Calculated properties

Compound	Symmetry	Method	Unit-cell volume (9 atoms) [Å³]
CuIn6Sb2	P-6	DFT-PBEsol	223.0